Calculated properties

r²SCAN gives monoclinic AgSr6Ba3 (P2_1/m, #11) a net moment of 0.00 μB per atom.
LDA gives cubic Ag5Eu (F-43m, #216) a net moment of 1.17 μB per atom.
r2SCAN+U predicts that Li2MnSnO4 (I-4m2) has a net moment of 0.00 μB per atom.
LDA gives hexagonal Zr5Ge4 (P6_3/mcm, #193) a net moment of 0.00 μB per atom.